Hg4Te3S [P-4m2] by r2SCAN+SOC (remark: The undoped crystal's own electrons and holes change the coefficient by 10 μV/K or more up to 10¹⁹ per cm³ at 300 K, up to 10²⁰ at 600 K and up to 10²⁰ at 900 K, and the second set's often at heavier doping and lower temperature too. Those values, of which some even have their sign reversed, hang on the gap, and on giving electrons and holes the same relaxation time. r2SCAN usually makes a gap too narrow) => thermoelectric power of the undoped crystal parallel to the a axis at 300 K -74 uV/K, thermoelectric power of the undoped crystal parallel to the a axis at 600 K -51 uV/K, thermoelectric power of the undoped crystal parallel to the a axis at 900 K -42 uV/K, undoped c-axis Seebeck coefficient at 300 K -13 uV/K, undoped c-axis Seebeck coefficient at 600 K -73 uV/K, undoped c-axis Seebeck coefficient at 900 K -98 uV/K